Simulation summary

At the r2SCAN + spin-orbit coupling level, hole carriers in rhombohedral TlDyTe2 (space group No. 166) (remark: The undoped crystal's own electrons and holes change the coefficient by 10 μV/K or more up to 10¹⁸ per cm³ at 900 K, and the second set's often at heavier doping and lower temperature too. Those values hang on the gap, and on giving electrons and holes the same relaxation time. r2SCAN usually makes a gap too narrow. In the DFT code and without spin-orbit coupling, HSE06 gives these bands a gap of 0.95 eV) shows a thermopower S with 1e+18 carriers/cm³ at 600 K of 375 uV/K, a thermopower S with 1e+19 carriers/cm³ at 600 K of 193 uV/K and a thermopower S with 1e+20 carriers/cm³ at 600 K of 67 uV/K. According to r2SCAN, SrZrTiIr2 (space group I-4m2) has a volume of 21.7 Å^3/atom. According to r2SCAN, the (10-11) surface plane of palmierite-type Sr3V2O8 has a VBM depth below vacuum of 4.96 eV. At the r2SCAN+rVV10 level, CsRbPb2Sb2 (space group P3m1) shows a me* (∥ ab) of 0.28 m₀ and an electron effective mass along c of 1.8 m₀. At the r2SCAN level, monoclinic Ca4Au (space group No. 12) shows a crystal density of 3.39 g/cm3, an energy relative to competing phases of 10 meV/atom, an energy of cohesion of 2.74 eV/atom and a DOS at EF of 0.98 per eV per atom. At the r2SCAN with HSE06 band edges level, interstitial Zn in Zn4B6O13 (space group I-43m) (in the growth that favours it most) (remark: further charges may be stable) shows a defect formation energy E^f for a mid-gap Fermi level of 2.11 eV. According to HISS, orthorhombic Sc2ZrNiCu2Ga3 (space group No. 44) has a density of states N(E) averaged over approximately EF ± 0.4 eV of 0.308 states/eV per atom. According to r2SCAN, Mg3Co2Si (space group Fd-3m) has a Drude plasma frequency of 1.81 eV, a root-mean-square Fermi velocity of 1.98 ×10⁵ m/s and an electrical resistivity times electron MFP of 31.6 ×10⁻¹⁶ Ω m². According to r2SCAN+rVV10 with dielectric-dependent hybrid r2SCAN band edges, BaSnO3(110) covered by perovskite CaSnO3(001) (remark: this method missed its lab check) has a valence band offset (film relative to the substrate) of -0.19 eV and a conduction band offset (film relative to the substrate) of 1.59 eV. According to r2SCAN+rVV10 with HSE06 band edges, the point defect Vac_Sc in triclinic ScPSe3S (space group No. 2) has a no-phonon line energy for electron trapping by the defect in charge state 0 of 1.18 eV, a Franck–Condon relaxation energy on electron trapping by the 0 charge state of 0.58 eV, a luminescence peak if a centre of charge 0 captures an electron radiatively of 0.60 eV and a free-to-bound emission linewidth at 300 K (electron capture in charge state 0) of 0.42 eV. According to perturbation theory (r2SCAN), hexagonal HfI2 (space group No. 194) (temperature: 600, bands: hse06, carriers: electrons, doping: 19) has an electronic contribution to the dielectric constant as entered in AMSET of 10.8. According to r2SCAN, rhombohedral Sc3RuZn8 (space group No. 160) has a Sc-3d N(EF) per eV per Sc atom of 0.96, a Ru-4d N(EF) per eV per Ru atom of 0.56 and a Zn-3d N(EF) per eV per Zn atom of 0.011.